We ran DFT (r2SCAN) on Pd8SbP2 [C2/m, #12] and found that its V_zz(Sb) is 10.1 ×10²¹ V/m², its antimony electric field gradient (EFG) asymmetry parameter is 0.97, its abs(C_Q) for Sb is 132 MHz, its highest ν_NQR(Sb) is 35.2 MHz, its V_zz(P) is -2.12 ×10²¹ V/m² and its phosphorus electric field gradient (EFG) asymmetry parameter is 1.

We ran DFT (r2SCAN) on Ag6SeS2 [C2/m, #12] and found that its distance to the convex hull is 82 meV atom⁻¹, its cohesive energy per atom is 2.90 eV/atom and its D_calc is 6.22 g/cc.

When Zr3PN6 [Cmc2_1, #36] is calculated with DFT (r2SCAN), the interband ε_2 averaged over 800–2500 nm is 3.9.

When Nb3V3C2N4 [P3m1] is calculated with DFT-LDA, the electronic density of states near the Fermi level (within about 0.4 eV) is 0.562 states/eV per atom.

When Mn2FeGa [Fm-3m, #225] is calculated with DFT (r2SCAN), the number of 4p electrons per gallium atom in filled states is 3.0 and the occupied Ga 4p band center relative to the Fermi level is -3.44 eV.

We ran r²SCAN+rVV10 with HSE06 band edges on tetragonal Mg2NF (001) with a hexagonal CdBr2 (0001) [4H polytype] overlayer and found that its valence band offset of CdBr2 with respect to Mg2NF is -2.83 eV and its conduction band offset of CdBr2 with respect to Mg2NF is -2.62 eV.

When a missing Ge atom complexed with a H interstitial defect in tetragonal GeO2 is calculated with PBE0 (remark: the host may rearrange around v_Ge–H_i(0); v_Ge–H_i can rearrange into a lower defect), the E(0/2-) - E_VBM is 1.81 eV.

When Ba6AsP2Cl3 [C2/m, #12] is calculated with r²SCAN+rVV10, the hole mass 6° off the a-axis is 3.5 m_e, the m*_h,b is 4.0 m_e and the hole effective mass at 6 degrees from the direction perpendicular to the ab plane is 14 m_e.

We ran DFT (r2SCAN) on Ba6O5F [C2/m, #12] (T/K = 300) and found that its cubic anharmonicity of the forces at classical thermal amplitudes as a percentage of the harmonic term is 22 and its four-phonon scattering as a percentage of all scattering of heat-carrying phonons is 11.

When the 155Gd nuclear gamma resonance (NGR) spectrum of RbGd(SO4)2·H2O [P2_1/c, #14] is calculated with DFT (r2SCAN), the δ(Gd) relative to the SmPd3 source is 0.61 mm/s, the Mössbauer quadrupole coupling of gadolinium is -1.80 mm/s, the V_zz(Gd) is -4.08 ×10²¹ V/m² and the gadolinium electric field gradient (EFG) asymmetry parameter is 0.88.

We ran DFT (r2SCAN) on SrMnNiP2 [I-4m2, #119] and found that its Sr 4d PDOS at E_F (states/eV/Sr atom) is 0.21, its Mn 3d PDOS at E_F (states/eV/Mn atom) is 0.28, its Ni 3d PDOS at E_F (states/eV/Ni atom) is 0.53 and its P 3p PDOS at E_F (states/eV/P atom) is 0.28.

We ran hybrid DFT (HSE06) on InAl5As4Bi2 [P3m1, #156] (remark: doubtful: it includes the strain energy of another functional's geometry) and found that its E_form is -0.32 eV/atom.